FeCo2Ni9 (P4/mmm) by EAM (force field) => volume of the unit cell (12 atoms) 132.0 Å³
RuVNi2Si8 (P4/mmm) by PET-OMat-S (machine-learned potential) => volume of the unit cell (12 atoms) 169.9 Å³